First-principles data

With PBEsol, we obtain for PtZnGe (space group Pnma) a mass per unit volume of 10.75 g/cc and a N(E_F) of 0.40 per eV per atom.
Calculations on BeBON (space group P3m1) with PBE yield a mass per unit volume of 3.20 g/cc, an energy relative to the most stable decomposition products of 159 meV atom⁻¹ and a crystal binding energy relative to isolated atoms of 6.43 eV per atom.
With PBE, we obtain for lithium rhenate(VII) (LiReO4) (space group P6422) a mass per unit volume of 3.37 g/cc, an energy relative to the most stable decomposition products of -187 meV atom⁻¹ and a crystal binding energy relative to isolated atoms of 5.59 eV per atom. Experiment gives LiReO4 (phase not stated) a density of 4.61 g/cm³.
Calculations on LuAuIn (space group P-62m) with r2SCAN+rVV10 yield a mass per unit volume of 12.56 g/cc, an energy relative to the most stable decomposition products of -63 meV atom⁻¹, a crystal binding energy relative to isolated atoms of 4.49 eV per atom and a N(E_F) of 0.29 per eV per atom.
With r²SCAN, we obtain for KBaTe4 (space group P4/nbm) a mass per unit volume of 4.82 g/cc, an energy relative to the most stable decomposition products of 35 meV atom⁻¹, a crystal binding energy relative to isolated atoms of 3.04 eV per atom and a N(E_F) of 0.24 per eV per atom.
With r²SCAN, we obtain for CoBe3 (space group P63/mmc) a mass per unit volume of 4.37 g/cc, an energy relative to the most stable decomposition products of 39 meV atom⁻¹, a crystal binding energy relative to isolated atoms of 4.22 eV per atom and a N(E_F) of 0.41 per eV per atom.
With r²SCAN, we obtain for AlCrVS4 (space group Imma) a mass per unit volume of 3.41 g/cc and a crystal binding energy relative to isolated atoms of 4.58 eV per atom.
Calculations on Cu2SiSe3 (space group Cc) with r²SCAN yield a mass per unit volume of 5.25 g/cc, an energy relative to the most stable decomposition products of 18 meV atom⁻¹ and a crystal binding energy relative to isolated atoms of 3.69 eV per atom. Experimentally, it has a density of 5.15 g/cm³ (β, monoclinic).
Calculations on K16O7(O2) (space group Immm) with r²SCAN yield a mass per unit volume of 2.40 g/cc, an energy relative to the most stable decomposition products of 16 meV atom⁻¹ and a crystal binding energy relative to isolated atoms of 2.72 eV per atom.
With r²SCAN, we obtain for HfNi2B2 (space group I4/mmm) a mass per unit volume of 10.44 g/cc, an energy relative to the most stable decomposition products of 32 meV atom⁻¹, a crystal binding energy relative to isolated atoms of 6.29 eV per atom and a N(E_F) of 0.50 per eV per atom.
With r2SCAN+rVV10, we obtain for rock-salt manganese monosulfide a mass per unit volume of 4.24 g/cc, an energy relative to the most stable decomposition products of 13 meV atom⁻¹ and a crystal binding energy relative to isolated atoms of 4.36 eV per atom. In experiments on it, the density is 4 g/cm³ (α, cubic, 298 K) and the cohesive energy is 4.03 eV per atom.
With r²SCAN, we obtain for CmBO3 (space group Cmc21) a mass per unit volume of 9.33 g/cc, an energy relative to the most stable decomposition products of 95 meV atom⁻¹ and a crystal binding energy relative to isolated atoms of 6.79 eV per atom.
With r2SCAN+rVV10, we obtain for K2Si5S11 (space group P1) a mass per unit volume of 2.14 g/cc, an energy relative to the most stable decomposition products of 64 meV atom⁻¹ and a crystal binding energy relative to isolated atoms of 4.22 eV per atom.
With r²SCAN, we obtain for Rh3Te2 (space group Cmcm) a mass per unit volume of 10.39 g/cc, an energy relative to the most stable decomposition products of 36 meV atom⁻¹, a crystal binding energy relative to isolated atoms of 4.45 eV per atom and a N(E_F) of 0.62 per eV per atom.
Calculations on NiBC3N3 (space group Imma) with r²SCAN yield a mass per unit volume of 2.84 g/cc, an energy relative to the most stable decomposition products of 536 meV atom⁻¹, a crystal binding energy relative to isolated atoms of 5.82 eV per atom and a N(E_F) of 0.07 per eV per atom.
With r2SCAN+U+rVV10, we obtain for Cs2MnF5 (space group Cmc21) a mass per unit volume of 4.11 g/cc and an energy relative to the most stable decomposition products of 27 meV atom⁻¹.
With r²SCAN, we obtain for Zn2H4C(CO3)(OH)2 (space group Cmm2) a mass per unit volume of 2.51 g/cc, an energy relative to the most stable decomposition products of 55 meV atom⁻¹ and a crystal binding energy relative to isolated atoms of 4.10 eV per atom.
With r²SCAN, we obtain for Nb2Co3Si (space group P63/mmc) a mass per unit volume of 8.60 g/cc, an energy relative to the most stable decomposition products of 33 meV atom⁻¹, a crystal binding energy relative to isolated atoms of 5.64 eV per atom and a N(E_F) of 0.98 per eV per atom.
With r²SCAN, we obtain for La3YI2O12Cl2 (space group P21212) a mass per unit volume of 5.41 g/cc, an energy relative to the most stable decomposition products of 17 meV atom⁻¹ and a crystal binding energy relative to isolated atoms of 4.93 eV per atom.
With r²SCAN, we obtain for Sr2YSbO6 (space group R-3) a mass per unit volume of 5.68 g/cc, an energy relative to the most stable decomposition products of 7 meV atom⁻¹ and a crystal binding energy relative to isolated atoms of 5.67 eV per atom.
Calculations on caesium selenide (Cs2Se) (space group Fm-3m) with PBE yield a mass per unit volume of 3.72 g/cc, an energy relative to the most stable decomposition products of -176 meV atom⁻¹ and a crystal binding energy relative to isolated atoms of 2.43 eV per atom. As measured, Cs2Se (phase not stated) has a density of 4.39 g/cm³ (pycnometric) and a cohesive energy of 2.85 eV per atom (heats of formation).
Calculations on Al3BS6 (space group C2) with r²SCAN yield a mass per unit volume of 2.42 g/cc and a crystal binding energy relative to isolated atoms of 4.44 eV per atom.
With r²SCAN, we obtain for K2Cd2SnSb (space group P4mm) a mass per unit volume of 4.70 g/cc, an energy relative to the most stable decomposition products of 26 meV atom⁻¹, a crystal binding energy relative to isolated atoms of 1.98 eV per atom and a N(E_F) of 0.18 per eV per atom.
Calculations on NdRu2Ge2 (space group I4/mmm) with PBE yield a mass per unit volume of 8.78 g/cc, an energy relative to the most stable decomposition products of -91 meV atom⁻¹ and a N(E_F) of 0.50 per eV per atom.